Computed values

Task: estimate the rVV10 result for monoclinic C6H2Cl2O4 (space group P2_1/c).
Answer: cell volume V 339.0 Å³, number of atoms in the cell 28 and volume per atom 12.11 Å³

Task: estimate the PBEsol result for triclinic AgGaCl3Br (space group P1).
Answer: unit cell volume 175.6 Å³ and number of atoms in the cell 6

Task: estimate the optB88-vdW result for BaZnF4 (space group Cmc21).
Answer: conventional cell volume (24 atoms) 360.2 Å³

Task: estimate the PET-OMAD-S (machine-learned potential) result for Mg3In2Ga3 (space group Immm).
Answer: volume of the conventional unit cell 325.5 Å³ and number of formula units Z 2

Task: estimate the r²SCAN+rVV10 result for GaGeCO6 (space group P21/c).
Answer: volume of the conventional unit cell (Z = 8) 939.6 Å³ and volume per atom 13.05 Å³

Q: What does r²SCAN+rVV10 give for tetragonal Mg2PBr (space group I-42d)?
A: The unit-cell volume (16 atoms) is 427.4 Å³ and the volume per atom is 26.71 Å³.

Task: estimate the PET-MAD-S 1.6 (machine-learned potential) result for Ca2Au3Si (space group R-3m).
Answer: volume of the unit cell (hexagonal axes, Z = 3) 361.9 Å³

Q: What does PET-OMat-S (machine-learned potential) give for orthorhombic Lu2S2Te (space group Immm)?
A: The cell volume V (Z = 2) is 284.4 Å³.

Task: estimate the vdW-DF2 result for trigonal Pd2Ni (space group P-3m1).
Answer: cell volume 46.92 Å³ and number of atoms in the cell 3

Q: What does PBEsol give for tetragonal CoAl (space group P4/mmm)?
A: The volume of the conventional unit cell (Z = 1) is 22.49 Å³.

Task: estimate the r2SCAN result for orthorhombic Ce4B7C9 (space group Pmm2).
Answer: cell volume (Z = 1) 218.4 Å³ and volume per atom 10.92 Å³

Task: estimate the r²SCAN+rVV10 result for rhombohedral Ba3Bi4Te6F6 (space group R-3m).
Answer: unit cell volume (hexagonal axes) 1615 Å³, number of atoms in the cell 57 and volume per atom 28.34 Å³

Q: What does HSEsol give for FeMn3Al2 (space group P4/mmm)?
A: The volume of the conventional unit cell is 86.31 Å³ and the number of formula units Z is 1.

Task: estimate the MACE-MPA-0 (machine-learned potential) result for MgZnO2 (space group Cm).
Answer: cell volume 196.0 Å³ and number of atoms in the cell 16

Q: What does PBEsol give for alpha-Sn (space group Fd-3m)?
A: The volume of the conventional unit cell (8 atoms) is 279.8 Å³.

Task: estimate the PBEsol result for orthorhombic Mg4Cr4P4BrCl3 (space group Imm2).
Answer: cell volume V (32 atoms) 727.4 Å³